Computed values

* Sr7CaRh2O12 [R32, No. 155]: r²SCAN root-mean-square displacement of oxygen along the c axis at 298 K 0.078 Å, square root of the mean-square displacement (MSD) of O along an axis normal to c at 298 K 0.086 Å
* Ba5Sm8Mn4O21 [I4/m]: r2SCAN+U root-mean-square displacement of oxygen along the c axis at 298 K 0.095 Å, square root of the mean-square displacement (MSD) of O along an axis normal to c at 298 K 0.093 Å
* Pt2CuIn [P4/mmm, No. 123]: r²SCAN root-mean-square displacement of platinum along the c axis at 298 K 0.080 Å, square root of the mean-square displacement (MSD) of Pt along an axis normal to c at 298 K 0.072 Å, root-mean-square displacement of copper along the c axis at 298 K 0.091 Å, square root of the mean-square displacement (MSD) of Cu along an axis normal to c at 298 K 0.087 Å, root-mean-square displacement of indium along the c axis at 298 K 0.067 Å, square root of the mean-square displacement (MSD) of In along an axis normal to c at 298 K 0.077 Å
* δ′-SrSiO3 [P21/c, No. 14]: r²SCAN rms vibrational amplitude of O in the a direction at 298 K 0.095 Å, square root of the b-axis mean-square displacement of O at 298 K 0.101 Å, root-mean-square displacement of oxygen along the c axis at 298 K 0.092 Å
* SrV10O15 [Cmce, No. 64]: r2SCAN+U rms vibrational amplitude of Sr in the a direction at 298 K 0.180 Å, square root of the b-axis mean-square displacement of Sr at 298 K 0.178 Å, root-mean-square displacement of strontium along the c axis at 298 K 0.168 Å, rms vibrational amplitude of V in the a direction at 298 K 0.060 Å, square root of the b-axis mean-square displacement of V at 298 K 0.060 Å, root-mean-square displacement of vanadium along the c axis at 298 K 0.059 Å
* MnZrSe4 [C2/m, No. 12]: r2SCAN+rVV10 rms vibrational amplitude of Mn in the a direction at 298 K 0.109 Å, square root of the b-axis mean-square displacement of Mn at 298 K 0.090 Å, root-mean-square displacement of manganese along the c axis at 298 K 0.091 Å, rms vibrational amplitude of Zr in the a direction at 298 K 0.122 Å, square root of the b-axis mean-square displacement of Zr at 298 K 0.089 Å, root-mean-square displacement of zirconium along the c axis at 298 K 0.137 Å
* Ag2ZrTeO6 [R-3, No. 148]: r²SCAN root-mean-square displacement of oxygen along the c axis at 298 K 0.096 Å, square root of the mean-square displacement (MSD) of O along an axis normal to c at 298 K 0.086 Å
* CuZn2AlS4 [I-42m, No. 121]: r²SCAN root-mean-square displacement of sulfur along the c axis at 298 K 0.088 Å, square root of the mean-square displacement (MSD) of S along an axis normal to c at 298 K 0.088 Å
* Ba2AgScO4 [P4/mmm, No. 123]: r²SCAN root-mean-square displacement of oxygen along the c axis at 298 K 0.098 Å, square root of the mean-square displacement (MSD) of O along an axis normal to c at 298 K 0.112 Å
* RbLiLa2Se4 [Cmcm, No. 63]: r2SCAN+rVV10 rms vibrational amplitude of La in the a direction at 298 K 0.086 Å, square root of the b-axis mean-square displacement of La at 298 K 0.099 Å, root-mean-square displacement of lanthanum along the c axis at 298 K 0.098 Å, rms vibrational amplitude of Se in the a direction at 298 K 0.098 Å, square root of the b-axis mean-square displacement of Se at 298 K 0.113 Å, root-mean-square displacement of selenium along the c axis at 298 K 0.121 Å
* SrSeO4 [Cmcm]: r²SCAN rms vibrational amplitude of O in the a direction at 298 K 0.138 Å, square root of the b-axis mean-square displacement of O at 298 K 0.108 Å, root-mean-square displacement of oxygen along the c axis at 298 K 0.135 Å
* BaIrIn4 [Pmma, No. 51]: r²SCAN rms vibrational amplitude of In in the a direction at 298 K 0.100 Å, square root of the b-axis mean-square displacement of In at 298 K 0.101 Å, root-mean-square displacement of indium along the c axis at 298 K 0.109 Å
* Li2O2 [P-62m, No. 189]: r²SCAN root-mean-square displacement of lithium along the c axis at 298 K 0.111 Å, square root of the mean-square displacement (MSD) of Li along an axis normal to c at 298 K 0.105 Å, root-mean-square displacement of oxygen along the c axis at 298 K 0.092 Å, square root of the mean-square displacement (MSD) of O along an axis normal to c at 298 K 0.090 Å
* BiCu3Se4 [Pmn21]: r²SCAN rms vibrational amplitude of Se in the a direction at 298 K 0.142 Å, square root of the b-axis mean-square displacement of Se at 298 K 0.138 Å, root-mean-square displacement of selenium along the c axis at 298 K 0.135 Å
* Ca2BiInO6 [R-3, No. 148]: r²SCAN root-mean-square displacement of calcium along the c axis at 298 K 0.127 Å, square root of the mean-square displacement (MSD) of Ca along an axis normal to c at 298 K 0.086 Å, root-mean-square displacement of bismuth along the c axis at 298 K 0.067 Å, square root of the mean-square displacement (MSD) of Bi along an axis normal to c at 298 K 0.059 Å, root-mean-square displacement of indium along the c axis at 298 K 0.072 Å, square root of the mean-square displacement (MSD) of In along an axis normal to c at 298 K 0.063 Å
* Hf2ZrN4 [Cmcm, No. 63]: r²SCAN rms vibrational amplitude of Hf in the a direction at 298 K 0.053 Å, square root of the b-axis mean-square displacement of Hf at 298 K 0.054 Å, root-mean-square displacement of hafnium along the c axis at 298 K 0.059 Å, rms vibrational amplitude of Zr in the a direction at 298 K 0.059 Å, square root of the b-axis mean-square displacement of Zr at 298 K 0.062 Å, root-mean-square displacement of zirconium along the c axis at 298 K 0.073 Å
* β-MoB [Cmcm, No. 63]: r²SCAN rms vibrational amplitude of Mo in the a direction at 298 K 0.047 Å, square root of the b-axis mean-square displacement of Mo at 298 K 0.046 Å, root-mean-square displacement of molybdenum along the c axis at 298 K 0.048 Å, rms vibrational amplitude of B in the a direction at 298 K 0.061 Å, square root of the b-axis mean-square displacement of B at 298 K 0.068 Å, root-mean-square displacement of boron along the c axis at 298 K 0.059 Å
* RbSmTe2 [R-3m, No. 166]: r2SCAN+rVV10 root-mean-square displacement of rubidium along the c axis at 298 K 0.128 Å, square root of the mean-square displacement (MSD) of Rb along an axis normal to c at 298 K 0.146 Å, root-mean-square displacement of samarium along the c axis at 298 K 0.117 Å, square root of the mean-square displacement (MSD) of Sm along an axis normal to c at 298 K 0.103 Å, root-mean-square displacement of tellurium along the c axis at 298 K 0.109 Å, square root of the mean-square displacement (MSD) of Te along an axis normal to c at 298 K 0.109 Å
* Li2MgGeO4 [Pmn21, No. 31]: r²SCAN rms vibrational amplitude of Ge in the a direction at 298 K 0.065 Å, square root of the b-axis mean-square displacement of Ge at 298 K 0.070 Å, root-mean-square displacement of germanium along the c axis at 298 K 0.071 Å, rms vibrational amplitude of O in the a direction at 298 K 0.080 Å, square root of the b-axis mean-square displacement of O at 298 K 0.082 Å, root-mean-square displacement of oxygen along the c axis at 298 K 0.085 Å
* PtSnSe4 [C2/m]: r2SCAN+rVV10 rms vibrational amplitude of Se in the a direction at 298 K 0.096 Å, square root of the b-axis mean-square displacement of Se at 298 K 0.086 Å, root-mean-square displacement of selenium along the c axis at 298 K 0.087 Å
* Hf3GeO8 [I-42m]: r²SCAN root-mean-square displacement of hafnium along the c axis at 298 K 0.064 Å, square root of the mean-square displacement (MSD) of Hf along an axis normal to c at 298 K 0.061 Å, root-mean-square displacement of germanium along the c axis at 298 K 0.063 Å, square root of the mean-square displacement (MSD) of Ge along an axis normal to c at 298 K 0.058 Å, root-mean-square displacement of oxygen along the c axis at 298 K 0.075 Å, square root of the mean-square displacement (MSD) of O along an axis normal to c at 298 K 0.079 Å
* BaCaCuO3 [C2/m, No. 12]: r²SCAN rms vibrational amplitude of Cu in the a direction at 298 K 0.067 Å, square root of the b-axis mean-square displacement of Cu at 298 K 0.065 Å, root-mean-square displacement of copper along the c axis at 298 K 0.083 Å, rms vibrational amplitude of O in the a direction at 298 K 0.080 Å, square root of the b-axis mean-square displacement of O at 298 K 0.084 Å, root-mean-square displacement of oxygen along the c axis at 298 K 0.103 Å
* BaHf(BO3)2 [R-3c, No. 167]: r²SCAN root-mean-square displacement of barium along the c axis at 298 K 0.104 Å, square root of the mean-square displacement (MSD) of Ba along an axis normal to c at 298 K 0.097 Å, root-mean-square displacement of hafnium along the c axis at 298 K 0.087 Å, square root of the mean-square displacement (MSD) of Hf along an axis normal to c at 298 K 0.066 Å, root-mean-square displacement of boron along the c axis at 298 K 0.092 Å, square root of the mean-square displacement (MSD) of B along an axis normal to c at 298 K 0.079 Å
* huntite-type ErAl3(BO3)4: r²SCAN root-mean-square displacement of erbium along the c axis at 298 K 0.069 Å, square root of the mean-square displacement (MSD) of Er along an axis normal to c at 298 K 0.072 Å, root-mean-square displacement of aluminum along the c axis at 298 K 0.061 Å, square root of the mean-square displacement (MSD) of Al along an axis normal to c at 298 K 0.057 Å, root-mean-square displacement of boron along the c axis at 298 K 0.070 Å, square root of the mean-square displacement (MSD) of B along an axis normal to c at 298 K 0.059 Å